DFT results

FePt₂Sn₄ [R3̄m, No. 166] by r²SCAN => plasma frequency 4.01 eV, vF,rms 5.61 ×10⁵ m/s, ρ0λ product 20.2 ×10⁻¹⁶ Ω m², min. plasma freq. 2.48 eV, plasma frequency along the direction where it is highest 4.58 eV, resistivity scaling figure of merit ρλ for the best axis 15.8 ×10⁻¹⁶ Ω m²
GaMg₁₄Sb [P6̄m2, No. 187] by r²SCAN => plasma frequency 4.52 eV, vF,rms 7.33 ×10⁵ m/s, ρ0λ product 18.6 ×10⁻¹⁶ Ω m², min. plasma freq. 4.34 eV, plasma frequency along the direction where it is highest 4.86 eV, resistivity scaling figure of merit ρλ for the best axis 16.9 ×10⁻¹⁶ Ω m²
DyGePd₂ [Pnma, No. 62] by r²SCAN => plasma frequency 2.34 eV, vF,rms 3.49 ×10⁵ m/s, ρ0λ product 34.1 ×10⁻¹⁶ Ω m², min. plasma freq. 1.92 eV, plasma frequency along the direction where it is highest 2.75 eV, resistivity scaling figure of merit ρλ for the best axis 25.2 ×10⁻¹⁶ Ω m²
La4RuAg2 [C2/m] by r²SCAN => plasma frequency 2.65 eV, vF,rms 3.11 ×10⁵ m/s, ρ0λ product 23.4 ×10⁻¹⁶ Ω m², min. plasma freq. 2.47 eV, plasma frequency along the direction where it is highest 2.79 eV, resistivity scaling figure of merit ρλ for the best axis 21.6 ×10⁻¹⁶ Ω m²
Ge₃Nb₄W [I4/mcm, No. 140] by r²SCAN => plasma frequency 3.16 eV, vF,rms 3.20 ×10⁵ m/s, ρ0λ product 17.4 ×10⁻¹⁶ Ω m², min. plasma freq. 2.89 eV, plasma frequency along the direction where it is highest 3.63 eV, resistivity scaling figure of merit ρλ for the best axis 12.9 ×10⁻¹⁶ Ω m²
CsYbAlSe3 [Cmcm] by r²SCAN+rVV10 => plasma frequency 0.60 eV, vF,rms 1.49 ×10⁵ m/s, ρ0λ product 333 ×10⁻¹⁶ Ω m², min. plasma freq. 0.23 eV, plasma frequency along the direction where it is highest 0.91 eV, resistivity scaling figure of merit ρλ for the best axis 150 ×10⁻¹⁶ Ω m²
IrTaZn [P6̄2m, No. 189] by r²SCAN => plasma frequency 3.49 eV, vF,rms 3.08 ×10⁵ m/s, ρ0λ product 14.4 ×10⁻¹⁶ Ω m², min. plasma freq. 2.96 eV, plasma frequency along the direction where it is highest 4.36 eV, resistivity scaling figure of merit ρλ for the best axis 9.08 ×10⁻¹⁶ Ω m²
Ag₂InMg [P6₃/mmc, No. 194] by r²SCAN => plasma frequency 6.73 eV, vF,rms 12.6 ×10⁵ m/s, ρ0λ product 14.0 ×10⁻¹⁶ Ω m², min. plasma freq. 6.58 eV, plasma frequency along the direction where it is highest 7.03 eV, resistivity scaling figure of merit ρλ for the best axis 12.8 ×10⁻¹⁶ Ω m²
Mn₂NiTe₄ [C2/m, No. 12] by r²SCAN => plasma frequency 3.18 eV, vF,rms 5.25 ×10⁵ m/s, ρ0λ product 27.8 ×10⁻¹⁶ Ω m², min. plasma freq. 2.88 eV, plasma frequency along the direction where it is highest 3.50 eV, resistivity scaling figure of merit ρλ for the best axis 24.0 ×10⁻¹⁶ Ω m²
Al₂AuRhTi₂ [P6̄m2, No. 187] by r²SCAN => plasma frequency 2.98 eV, vF,rms 3.31 ×10⁵ m/s, ρ0λ product 20.2 ×10⁻¹⁶ Ω m², min. plasma freq. 2.47 eV, plasma frequency along the direction where it is highest 3.20 eV, resistivity scaling figure of merit ρλ for the best axis 18.9 ×10⁻¹⁶ Ω m²
AuInSr₄ [C2/c, No. 15] by r²SCAN => plasma frequency 2.16 eV, vF,rms 2.95 ×10⁵ m/s, ρ0λ product 33.7 ×10⁻¹⁶ Ω m², min. plasma freq. 1.96 eV, plasma frequency along the direction where it is highest 2.29 eV, resistivity scaling figure of merit ρλ for the best axis 30.6 ×10⁻¹⁶ Ω m²
BaIn₂Zn₂ [I4/mmm, No. 139] by r²SCAN => plasma frequency 5.32 eV, vF,rms 8.41 ×10⁵ m/s, ρ0λ product 15.1 ×10⁻¹⁶ Ω m², min. plasma freq. 5.08 eV, plasma frequency along the direction where it is highest 5.43 eV, resistivity scaling figure of merit ρλ for the best axis 14.1 ×10⁻¹⁶ Ω m²
Li₃Pd [Fm3̄m, No. 225] by r²SCAN => plasma frequency 5.74 eV, vF,rms 8.46 ×10⁵ m/s, ρ0λ product 13.3 ×10⁻¹⁶ Ω m²
Au₅In₂Pd₅ [C2/m, No. 12] by r²SCAN => plasma frequency 5.67 eV, vF,rms 7.77 ×10⁵ m/s, ρ0λ product 13.2 ×10⁻¹⁶ Ω m², min. plasma freq. 4.83 eV, plasma frequency along the direction where it is highest 6.29 eV, resistivity scaling figure of merit ρλ for the best axis 11.1 ×10⁻¹⁶ Ω m²
As₃Ca₂Ni₄Rh [P4̄m2, No. 115] by r²SCAN => plasma frequency 3.22 eV, vF,rms 2.94 ×10⁵ m/s, ρ0λ product 15.4 ×10⁻¹⁶ Ω m², min. plasma freq. 1.24 eV, plasma frequency along the direction where it is highest 3.85 eV, resistivity scaling figure of merit ρλ for the best axis 11.0 ×10⁻¹⁶ Ω m²
Co₂YZr₂ [I4/mmm, No. 139] by r²SCAN => plasma frequency 3.27 eV, vF,rms 3.80 ×10⁵ m/s, ρ0λ product 18.5 ×10⁻¹⁶ Ω m², min. plasma freq. 3.01 eV, plasma frequency along the direction where it is highest 3.40 eV, resistivity scaling figure of merit ρλ for the best axis 17.7 ×10⁻¹⁶ Ω m²
La8Zn2Al [C2/m] by r²SCAN => plasma frequency 2.50 eV, vF,rms 2.80 ×10⁵ m/s, ρ0λ product 23.4 ×10⁻¹⁶ Ω m², min. plasma freq. 2.30 eV, plasma frequency along the direction where it is highest 2.80 eV, resistivity scaling figure of merit ρλ for the best axis 19.6 ×10⁻¹⁶ Ω m²
CsRb6Au2O [P1] by r²SCAN => plasma frequency 1.38 eV, vF,rms 2.85 ×10⁵ m/s, ρ0λ product 75.7 ×10⁻¹⁶ Ω m², min. plasma freq. 1.27 eV, plasma frequency along the direction where it is highest 1.51 eV, resistivity scaling figure of merit ρλ for the best axis 64.5 ×10⁻¹⁶ Ω m²
Ag₂InSr₆ [Immm, No. 71] by r²SCAN => plasma frequency 1.86 eV, vF,rms 2.79 ×10⁵ m/s, ρ0λ product 43.6 ×10⁻¹⁶ Ω m², min. plasma freq. 1.50 eV, plasma frequency along the direction where it is highest 2.32 eV, resistivity scaling figure of merit ρλ for the best axis 30.8 ×10⁻¹⁶ Ω m²
zeta-MnZn₁₃ by r²SCAN => plasma frequency 5.23 eV, vF,rms 8.18 ×10⁵ m/s, ρ0λ product 15.6 ×10⁻¹⁶ Ω m², min. plasma freq. 4.36 eV, plasma frequency along the direction where it is highest 6.43 eV, resistivity scaling figure of merit ρλ for the best axis 10.7 ×10⁻¹⁶ Ω m²
Cu₉LaSc₂ [P6₃/mmc, No. 194] by r²SCAN => plasma frequency 3.66 eV, vF,rms 3.38 ×10⁵ m/s, ρ0λ product 13.2 ×10⁻¹⁶ Ω m², min. plasma freq. 3.40 eV, plasma frequency along the direction where it is highest 3.79 eV, resistivity scaling figure of merit ρλ for the best axis 12.3 ×10⁻¹⁶ Ω m²
PdS₆Ta₂ [C2/m, No. 12] by r²SCAN+rVV10 => plasma frequency 0.80 eV, vF,rms 2.56 ×10⁵ m/s, ρ0λ product 228 ×10⁻¹⁶ Ω m², min. plasma freq. 0.16 eV, plasma frequency along the direction where it is highest 1.30 eV, resistivity scaling figure of merit ρλ for the best axis 91.8 ×10⁻¹⁶ Ω m²
Ga₆Zn₅ [C2/m, No. 12] by r²SCAN => plasma frequency 6.07 eV, vF,rms 10.1 ×10⁵ m/s, ρ0λ product 14.4 ×10⁻¹⁶ Ω m², min. plasma freq. 5.31 eV, plasma frequency along the direction where it is highest 6.63 eV, resistivity scaling figure of merit ρλ for the best axis 12.2 ×10⁻¹⁶ Ω m²
HNpRh₃ [Pm3̄m, No. 221] by r²SCAN => plasma frequency 4.73 eV, vF,rms 3.72 ×10⁵ m/s, ρ0λ product 8.95 ×10⁻¹⁶ Ω m²
FePd4Cu3 [C2/m] by r²SCAN => plasma frequency 5.75 eV, vF,rms 6.23 ×10⁵ m/s, ρ0λ product 10.6 ×10⁻¹⁶ Ω m², min. plasma freq. 5.16 eV, plasma frequency along the direction where it is highest 6.54 eV, resistivity scaling figure of merit ρλ for the best axis 7.23 ×10⁻¹⁶ Ω m²
LaPd₁₂ [I4/mmm, No. 139] by r²SCAN => plasma frequency 3.19 eV, vF,rms 2.18 ×10⁵ m/s, ρ0λ product 12.6 ×10⁻¹⁶ Ω m², min. plasma freq. 2.86 eV, plasma frequency along the direction where it is highest 3.76 eV, resistivity scaling figure of merit ρλ for the best axis 9.44 ×10⁻¹⁶ Ω m²
ordered Ga₀.₇₅Al₀.₂₅ [I4/mmm, No. 139] by r²SCAN => plasma frequency 12.34 eV, vF,rms 16.7 ×10⁵ m/s, ρ0λ product 5.60 ×10⁻¹⁶ Ω m², min. plasma freq. 11.83 eV, plasma frequency along the direction where it is highest 13.30 eV, resistivity scaling figure of merit ρλ for the best axis 4.98 ×10⁻¹⁶ Ω m²
Ba₄CuPt [P2/m, No. 10] by r²SCAN+rVV10 => plasma frequency 2.59 eV, vF,rms 3.81 ×10⁵ m/s, min. plasma freq. 2.48 eV, plasma frequency along the direction where it is highest 2.65 eV
Ba8Rh3Au2 [C2/m] by r²SCAN => plasma frequency 1.78 eV, vF,rms 2.99 ×10⁵ m/s, ρ0λ product 51.5 ×10⁻¹⁶ Ω m², min. plasma freq. 1.59 eV, plasma frequency along the direction where it is highest 1.96 eV, resistivity scaling figure of merit ρλ for the best axis 46.1 ×10⁻¹⁶ Ω m²
B₂Rh₃Tb [P6/mmm, No. 191] by r²SCAN => plasma frequency 4.96 eV, vF,rms 5.88 ×10⁵ m/s, ρ0λ product 12.4 ×10⁻¹⁶ Ω m², min. plasma freq. 3.02 eV, plasma frequency along the direction where it is highest 7.47 eV, resistivity scaling figure of merit ρλ for the best axis 5.83 ×10⁻¹⁶ Ω m²
ThAs₂ (thorium diarsenide) [P4/nmm, No. 129] by r²SCAN => plasma frequency 4.93 eV, vF,rms 8.89 ×10⁵ m/s, ρ0λ product 19.3 ×10⁻¹⁶ Ω m², min. plasma freq. 3.22 eV, plasma frequency along the direction where it is highest 5.59 eV, resistivity scaling figure of merit ρλ for the best axis 15.9 ×10⁻¹⁶ Ω m²
TaMo3Se2S6 [Pmm2] by r²SCAN+rVV10 => plasma frequency 1.63 eV, vF,rms 3.02 ×10⁵ m/s, ρ0λ product 56.3 ×10⁻¹⁶ Ω m², min. plasma freq. 1.00 eV, plasma frequency along the direction where it is highest 2.14 eV, resistivity scaling figure of merit ρλ for the best axis 32.0 ×10⁻¹⁶ Ω m²